First-principles data

Cu<sub>2</sub>SiTe<sub>3</sub> (Cc) / an independent-particle absorption spectrum (r²SCAN+rVV10, shifted to HSE06's gap) / calculated optical absorption edge minus bandgap 0.18 eV / birefringence at a wavelength of 589 nm 0.756 / RI at 589 nm 3.31
LuNbO<sub>3</sub> (P2<sub>1</sub>) / an independent-particle absorption spectrum (r²SCAN, shifted to HSE06's gap) / calculated optical absorption edge minus bandgap 0.04 eV / birefringence at a wavelength of 589 nm 1.185 / RI at 589 nm 2.92
rhombohedral Sb<sub>2</sub>Te<sub>3</sub> / an independent-particle absorption spectrum (r²SCAN+rVV10, shifted to G0W0's gap) / calculated optical absorption edge minus bandgap 0.15 eV
AgO<sub>5</sub>SbSi (Pnna), gap: G0W0, wavelength: 589, thickness: 500 / an independent-particle absorption spectrum (r²SCAN, shifted to G0W0's gap) / calculated optical absorption edge minus bandgap 0.93 eV / RI at 589 nm 1.72 / birefringence at a wavelength of 589 nm 0.025
defect zinc-blende P<sub>4</sub>Si<sub>3</sub>, gap: own, wavelength: 589, thickness: 500 / DFT (r2SCAN) / calculated optical absorption edge minus bandgap 0.22 eV / calculated Kane energy at the minimum direct band gap 0.06 eV / RI at 589 nm 3.63 / birefringence at a wavelength of 589 nm 0.000
CuMnO<sub>2</sub> (C2/m), gap: HSE06, wavelength: 589, thickness: 50 / an independent-particle absorption spectrum (r²SCAN+U, shifted to HSE06's gap) / calculated optical absorption edge minus bandgap 0.44 eV / RI at 589 nm 2.63 / birefringence at a wavelength of 589 nm 0.549
AlIrSi<sub>6</sub> (R-3), gap: HSE06, wavelength: 633, thickness: 500 / an independent-particle absorption spectrum (r²SCAN, shifted to HSE06's gap) / calculated optical absorption edge minus bandgap 0.64 eV / RI at 633 nm 5.91 / birefringence at a wavelength of 633 nm 0.518